{"formula": "Sn2(AsO4)(PO4)(OH)2·2H2O", "sg": "P-1, no. 2", "xc": "G0W0 with the Bethe-Salpeter equation (from r2SCAN)", "computed optical gap by G0W0 and the Bethe-Salpeter equation [eV]": 5.86, "computed binding energy of the exciton that the optical gap counts [eV]": 0.67}
{"formula": "Be2 Ge1 S4", "sg": "I-42m, no. 121", "xc": "G0W0 with the Bethe-Salpeter equation (from r2SCAN)", "remark": "estimated for the indirect exciton, with the direct one at 4.09 eV", "computed optical gap by G0W0 and the Bethe-Salpeter equation [eV]": 3.44}